In2Mg3Si3O12 [Pnma] | DFT-r2SCAN | magnetic moment 0.00 μB/formula unit
Ni4PtFeMn4 [P4/m] | DFT-PBEsol (remark: another spin order may be lower) | magnetic moment 20.49 μB/formula unit
thallium indium telluride [R-3m] | DFT-r2SCAN | net magnetic moment 0.00 μB/formula unit
strontium gadolinium tantalate [P2_1/c] | DFT-r2SCAN | total magnetic moment per formula unit 7.0 μB
GaFeCa3O6 [R-3c] | DFT-r2SCAN | total magnetic moment 0.00 μB per formula unit
Y2GeTe4 [Imma] | r²SCAN+rVV10 | total spin moment per formula unit 0.00 μB
MnTiHfMg3N6 [C2] | DFT (LDA) (remark: another spin order may be lower) | total spin moment 3.0 μB per formula unit
CaIrO3-type aluminium oxide | DFT-r2SCAN | magnetic moment per formula unit 0.00 μB